## TaP (I4_1md, tetragonal), at 4 GPa
DFT (PBEsol) results
frequency of the lowest Γ-point optical mode (negative values denote imaginary frequencies): 146.9 cm-1
orientation-averaged linear thermal expansion coefficient αL(300 K): 4.628 10⁻⁶/K
Grüneisen parameter at room temperature: 1.391
molar heat capacity at constant pressure and 300 K: 42.96 J/(mol K)
entropy at 298.15 K: 47.00 J/(mol K)